crystal  symmetry  system  functional  remark  result
Cs3KRe2O8  C2/m, monoclinic  -  HSE  -  largest unsigned sphere-projected magnetic moment among rhenium sites 0.31 μ_B
Ag2Cu3F10  C2/m, monoclinic  -  r²SCAN  -  theoretical density 5.55 g/cm³
Y2Rh5Sb2  P4/mmm, tetragonal  -  r²SCAN  -  density of states at the Fermi level 0.70 per eV per atom
GdTiNbO6  Pna21  -  r²SCAN  -  E_f -3.4 eV/atom
Ca2AgBiS4  Fmm2, orthorhombic  vanadium incorporated on the calcium sublattice  r2SCAN with HSE06 band edges  -  no-phonon line energy for electron trapping by the defect in charge state +1 0.80 eV; lattice reorganization energy λ (e⁻ capture, initial q = +1) 0.37 eV; mean phonon energy ħω for electron capture at q = +1 28 meV; Huang–Rhys factor S (lower bound, electron capture, q = +1) 13.2; classical barrier for electron capture by multiphonon emission at a center of charge +1 0.13 eV; Eem (radiative e⁻ capture, initial charge +1) 0.43 eV
wolframite InTaO4  P2/c, monoclinic  +1% equibiaxial strain in (010)  r²SCAN  -  energy at which optical absorption first reaches 10 per micrometre 4.630 eV; reflectance (589 nm) 14.01 %; index of refraction at 589 nm 2.196; absorption index k at 589 nm 0.000; index of refraction at 193 nm 2.184; absorption index k at 193 nm 1.484
GaAlB2P4  Amm2  -  DFT-LDA  doubtful  electron band mass 0.48 m_e
ScInO3  P6_3/mmc, hexagonal  -  HSE  -  high-frequency relative permittivity 3.96; refr. index 1.99; birefringence 0.052; below-gap reflectance 0.110; electronic polarisability 7.59 Å³ per formula unit
γ-Cd(OH)2  -  holes in the valence band  HSE06+SOC  -  Seebeck coefficient at 600 K and a carrier concentration of 1e+18 cm⁻³ 850 μV K⁻¹; Seebeck coefficient at 600 K and a carrier concentration of 1e+19 cm⁻³ 651 μV K⁻¹; Seebeck coefficient at 600 K and a carrier concentration of 1e+20 cm⁻³ 453 μV K⁻¹; Seebeck coefficient at 600 K and a carrier concentration of 1e+21 cm⁻³ 258 μV K⁻¹
AlxGa1−xSb (x = 0.6875)/GaSb heterostructure, strained to GaSb (001)  -  -  HSE06+SOC  -  conduction-band offset (GaSb minus Al0.6875Ga0.3125Sb) -0.442 eV; valence-band offset (Al0.6875Ga0.3125Sb minus GaSb) -0.304 eV; calculated energy gap of Al0.6875Ga0.3125Sb 1.34 eV; calculated energy gap of GaSb 0.589 eV
BaCa2Mg  P4mm, tetragonal  -  r²SCAN  -  DOS within ~0.2 eV of EF 1.074 states/eV per atom; average electron speed at the Fermi level 2.738 10⁵ m/s
(10-11) Ca2SnSe3 surface  P-3m1, trigonal  half a layer of Sn termination above Se, from the bulk band edges  r2SCAN+rVV10  -  VBM depth below vacuum 4.2 eV
FeClF6  P2_1, monoclinic  -  r2SCAN+SOC  -  magnetic anisotropy energy (MAE) 0.012 meV per magnetic atom
Sm2Zn6Ge3  P-62m, hexagonal  -  r²SCAN  -  volume-normalized absorption cross section of a small nanosphere in water (400–700 nm) 8.1 μm²/μm³; volume-normalized absorption cross section of a small nanosphere in water (700–1350 nm) 2.1 μm²/μm³
Tl2PuCl6  C2/m  -  r2SCAN+rVV10  -  magnetization M 0.4 μB/atom
Li3SnGe2  Cmmm  (100) surface  r2SCAN+rVV10  -  E_surf 0.7 J m⁻²
Sn2As2Se5  P-3m1, trigonal  +1.5% shear deformation between [1-100] and [0001]  HSE03  -  calculated band gap 0.3 eV
Cu5RuBr12  C2/m  -  r2SCAN+U+rVV10  -  average QTAIM atomic volume of Cu 12.1 Å^3; average QTAIM atomic volume of Ru 14.5 Å^3; average QTAIM atomic volume of Br 30.1 Å^3
HgInUBr6  P-31c, trigonal  -  HSE  -  largest unsigned sphere-projected magnetic moment among uranium sites 1.23 μ_B
TaVPt6  Cmmm, orthorhombic  +2.4% equibiaxial strain in (001)  HSE12s  -  calculated band gap 0.0 eV
BaSr3Pb2  Pmc2_1, orthorhombic  -  r2SCAN shifted to the HSE06 gap+SOC  -  calculated absorption onset relative to the band gap 0.24 eV; direct-transition absorption onset at α = 10 × 10⁴ cm⁻¹ 1.09 eV; direct absorption coefficient at 589 nm 57 per μm; ideal PCE at 0.5 μm absorber thickness (direct transitions only) 1.8 %
YCuSi  Pmmm  neutral Cu vacancy, 24-atom cell  GGA-PBEsol  -  DOS within ~0.4 eV of EF 0.526 states/eV per atom
Cu16B15PSe16S16  P1  -  r2SCANh  -  calculated Eg^SOC 1.51 eV; theoretical density 4.95 g/cm³; decomposition energy (negative if stable) 51 meV/atom
YAsSe4  P-1, triclinic  -  r2SCAN+rVV10  -  average QTAIM atomic volume of Y 15.5 Å^3; average QTAIM atomic volume of As 17.3 Å^3; average QTAIM atomic volume of Se 33.1 Å^3